First-principles data

Ti4N3 in I4/mmm
functional: r2SCAN
volume: 11 Å³ per atom